Simulation summary

ordered Hf0.5Zr0.5N (space group No. 194) by DFT-r2SCAN (remark: may be too low, without LO-TO splitting) → highest phonon frequency 588 cm-1
Hf2ZrGa2 (space group P4/mbm) by DFT-r2SCAN → plasma frequency 2.55 eV, rms Fermi velocity 2.70 ×10⁵ m/s, resistivity times mean free path 21.8 ×10⁻¹⁶ Ω m², lowest plasma frequency 2.20 eV, highest plasma frequency 2.71 eV, resistivity times mean free path along best axis 19.4 ×10⁻¹⁶ Ω m²
Pd3PtSi4 (space group No. 6) by DFT-r2SCAN → unscreened plasma energy of free electrons 5.17 eV, least unscreened plasma energy over polarisations 4.62 eV, lowest plasmon 20.13 eV, sunlight absorbed by an opaque piece 47 %, daylight through a 10 nm film 27 %, width of hyperbolic range 0.00 eV
2H-WTe2 by r²SCAN+D4 → bulk modulus 38 GPa